1. tetragonal Pt4KSi3 in P4/mmm, #123: r2SCAN meta-GGA total magnetic moment per formula unit 0.00 μB
2. Cs2Ag2F5 in P4/mmm: r2SCAN+rVV10 (remark: the magnetic order is undecided) total magnetic moment per formula unit 0.21 μB
3. monoclinic Li9Na2RbSi12O30 in C2/m, #12: r2SCAN+rVV10 total magnetic moment per formula unit 0.00 μB
4. orthorhombic MnBaSbAs in Imm2, #44: r2SCAN+rVV10 total magnetic moment per formula unit 0.00 μB
5. Al8Ti3N12 in P31m: r2SCAN meta-GGA total magnetic moment per formula unit 0.00 μB
6. SrMg3Hg2 in P6/mmm: r2SCAN meta-GGA total magnetic moment per formula unit 0.00 μB
7. monoclinic CoLa2 in C2/m, #12: r2SCAN+rVV10 total magnetic moment per formula unit 0.00 μB
8. monoclinic Sn2ScSbO8 in P2, #3: r2SCAN meta-GGA total magnetic moment per formula unit 0.00 μB
9. triclinic NbBi3O5 in P-1, #2: r2SCAN+rVV10 total magnetic moment per formula unit 0.00 μB
10. CsK2AsO4 in I-42m: HSE06 hybrid DFT total magnetic moment per formula unit 0.00 μB
11. monoclinic PbPdNd2 in P21/c, #14: r2SCAN meta-GGA (remark: 4f moments left out) total magnetic moment per formula unit 0.00 μB
12. orthorhombic GeF2 in P212121, #19: r2SCAN meta-GGA total magnetic moment per formula unit 0.00 μB
13. orthorhombic ScCuSrTe3 in Cmcm, #63: r2SCAN+rVV10 total magnetic moment per formula unit 0.00 μB
14. monoclinic Ni2Co15Y2 in C2/m, #12: r2SCAN meta-GGA total magnetic moment per formula unit 26.32 μB
15. CdNiTc2O6 in R3: r2SCAN+U total magnetic moment per formula unit 2.0 μB
16. monoclinic Ir2ScAgO6 in C2/m, #12: r2SCAN meta-GGA (remark: the magnetic order is undecided) total magnetic moment per formula unit 0.1 μB
17. orthorhombic Ni6Ba4SO16 in Fmm2, #42: r2SCAN meta-GGA total magnetic moment per formula unit 0.00 μB
18. triclinic K5P3S8 in P1, #1: HSE06+D3 total magnetic moment per formula unit 0.00 μB
19. tetragonal Mn4BaKAs4 in P4/mmm, #123: r2SCAN meta-GGA total magnetic moment per formula unit 0.00 μB
20. hexagonal GaInTe2 in P-6m2, #187: optB86b-vdW total magnetic moment per formula unit 0.00 μB
21. MoVS2Te2 in P-6m2: PBE+D3(BJ) (remark: another spin order may be lower) total magnetic moment per formula unit 0.94 μB
22. tetragonal Co4YB4 in P42/nmc, #137: DFT (PBE) total magnetic moment per formula unit 0.00 μB
23. HgZn2Cl6 in C2: r2SCAN+rVV10 total magnetic moment per formula unit 0.00 μB
24. hexagonal LaBaTlF6 in P-6, #174: r2SCAN meta-GGA total magnetic moment per formula unit 0.00 μB